Simulation summary

We ran r2SCAN meta-GGA on trigonal BiPbAlGaMgLi [P3m1] and found that its formation energy from the elements is 0.04 eV/atom.

We ran r²SCAN+rVV10 on cubic AuSrBaSb [F-43m] and found that its formation energy from the elements is -1.07 eV/atom.

When orthorhombic Zn3Co2La [Pmma] is calculated with r2SCAN meta-GGA, the formation energy from the elements is -0.12 eV/atom.

When monoclinic BiSn4In [C2/m] is calculated with r2SCAN meta-GGA, the formation energy from the elements is 0.19 eV/atom.

When trigonal Mn2Tl3RbCl9 [P-3m1] is calculated with r²SCAN+U+rVV10, the formation energy from the elements is -1.41 eV/atom.

When triclinic C18H10Cl2O2S2 [P-1] is calculated with r²SCAN+D3(BJ), the formation energy from the elements is -0.16 eV/atom.

We ran r2SCAN meta-GGA on hexagonal Al3Hf2C4 [P6_3/mmc] and found that its formation energy from the elements is -0.62 eV/atom.

We ran r2SCAN meta-GGA on monoclinic ZrThN2Te [P2_1/m] and found that its formation energy from the elements is -1.85 eV/atom.

We ran HSE06 hybrid DFT on tetragonal AuNi2MgN [P4/mmm] and found that its formation energy from the elements is -0.22 eV/atom.

When monoclinic HgCsI3 [C2/m] is calculated with r²SCAN+rVV10, the formation energy from the elements is -0.93 eV/atom.

We ran r2SCAN meta-GGA on tetragonal NiWSrP2 [I-4m2] and found that its formation energy from the elements is -0.74 eV/atom.

We ran r2SCAN meta-GGA on VPd2 [Immm] and found that its formation energy from the elements is -0.31 eV/atom.